Calculated properties

At the r²SCAN level, LaYNi2Ge4 (Amm2) shows a unit cell volume (Z = 2) of 295.4 Å³.
According to GGA-PBE, ZnCr2Se4 (Fd-3m) has a unit cell volume of 1186 Å³ and a number of formula units Z of 8.
At the DFT-LDA level, 2H-SnS2 (P-3m1) shows a unit cell volume of 65.11 Å³ and a number of atoms in the cell of 3.
At the MACE-MPA-0 (machine-learned potential) level, MoFeAl (I4mm) shows a unit cell volume of 79.20 Å³ and a number of formula units Z of 2.
According to r²SCAN, TaC (P-62m, #189) has a unit cell volume of 72.71 Å³, a number of atoms in the cell of 6 and a volume per atom of 12.12 Å³.
At the r2SCAN+rVV10 level, NaScMnCl₆ (P312, #149) shows a unit cell volume of 214.3 Å³ and a number of formula units Z of 1.
According to GGA-PBE, rock-salt InN (Fm-3m, #225) has a unit cell volume of 104.4 Å³ and a number of formula units Z of 4.
At the r²SCAN level, Ta₃Rh₇ (C2/m, #12) shows a unit cell volume (20 atoms) of 295.0 Å³ and a volume per atom of 14.75 Å³.
According to r2SCAN+SOC, Ti₂Se (P6₃/mmc, #194) has a unit cell volume (Z = 2) of 105.3 Å³.
At the r2SCAN+rVV10 level, rock-salt YBi (Fm-3m) shows a unit cell volume (8 atoms) of 249.2 Å³ and a volume per atom of 31.15 Å³.
At the r²SCAN level, La₃NiGa₁₀ (Pmmm, #47) shows a unit cell volume of 285.2 Å³ and a number of formula units Z of 1.
At the GGA-PBEsol level, C15 PrOs₂ shows a unit cell volume of 446.6 Å³ and a number of formula units Z of 8.
According to MACE-MPA-0 (machine-learned potential), beta-Sn (I41/amd) has a unit cell volume (4 atoms) of 113.8 Å³.
At the r²SCAN level, KI (P-6m2) shows a unit cell volume of 90.08 Å³ and a number of formula units Z of 1.
According to GGA-PBEsol, Mn3N (P-6m2) has a unit cell volume of 36.32 Å³ and a number of atoms in the cell of 4.
According to PET-OMat-S+D3(BJ) (machine-learned potential), In4P3Sb (Amm2) has a unit cell volume of 444.9 Å³, a number of formula units Z of 2 and a volume per atom of 27.81 Å³.
At the r²SCAN level, Ga3AlN4 (P3m1) shows a unit cell volume of 89.04 Å³ and a number of formula units Z of 1.
According to r2SCAN+rVV10, NaLiS (P-43m, #215) has a unit cell volume (Z = 4) of 227.5 Å³ and a volume per atom of 18.96 Å³.
According to rev-vdW-DF2, SbB3N4 (P-6m2) has a unit cell volume (8 atoms) of 90.69 Å³.
At the HSE03 level, IrAl₂ (P-62m, #189) shows a unit cell volume (Z = 3) of 129.6 Å³.
At the EAM (force field) level, MoCu (P4/nmm) (remark: doubtful: it relaxed to a cell whose proportions differ from the given one's by over 8%) shows a unit cell volume (4 atoms) of 58.13 Å³ and a volume per atom of 14.53 Å³.
At the GGA-PBEsol level, ScAl2N3 (I-4m2) shows a unit cell volume (Z = 2) of 140.0 Å³ and a volume per atom of 11.66 Å³.
According to rev-vdW-DF2, EuCdGeSe₄ (Ama2, #40) has a unit cell volume of 751.8 Å³, a number of atoms in the cell of 28 and a volume per atom of 26.85 Å³.
At the r²SCAN level, TaNbC₂ (C2/m, #12) shows a unit cell volume of 210.0 Å³ and a number of formula units Z of 4.